Simulation summary

formula, space group, system, method, result
La2CoTiO6, P21/c, -, HSE06, calculated smallest valence-to-conduction band separation at the same k-point 3.92 eV
triclinic Cl5P4S5Ta, "P-1, No. 2", -, r²SCAN+rVV10, E_coh with spin-orbit coupling 3.70 eV/atom
triclinic GaS3Sr, "P-1, No. 2", T/K = 300, r2SCAN, frequency ω at which the normalized cumulative κ_L of 100 nm grains reaches 50% 46 cm-1; frequency ω at which the normalized cumulative κ_L of 100 nm grains reaches 90% 130 cm-1
(100) tetragonal NNb2Zr surface, "P4/nmm, No. 129", 9.8 Å thin film, r²SCAN+SOC, electronic density of states near the Fermi level (within about 0.2 eV) 0.788 states/eV per atom
rhombohedral CaCu9Y2, "R-3m, No. 166", -, r2SCAN, cell volume per atom 15.7 Å3/atom
β-Al0.75Ga1.25O3/β-AlGaO3 heterojunction (substrate: β-Al0.75Ga1.25O3(−201)), -, -, a dielectric-dependent hybrid + SOC, CBO (β-AlGaO3 relative to β-Al0.75Ga1.25O3) 0.262 eV; calculated E_g(β-Al0.75Ga1.25O3) 5.946 eV; calculated E_g(β-AlGaO3) 6.275 eV
cubic FeGeMnRu, "F-43m, No. 216", 99Ru Mössbauer effect, r2SCAN, δ(Ru) relative to metallic Ru -0.33 mm/s; quadrupole coupling eQV_zz at the Ru site 0.06 mm/s; ruthenium electric field gradient (V_zz) 0.78 ×10²¹ V/m²; asymmetry parameter of the electric field gradient at Ru 0.00
Y4GaGeTe2, P2/m, -, r²SCAN+rVV10, N_5p(E_F) of Te in states/(eV·Te atom) 0.082